DFT results

With PBEsol, we obtain for Sr₄Br₃Cl₅ in Pm, #6 (remark: doubtful) a hole effective mass (harmonic mean over directions) of 1.625 m_e.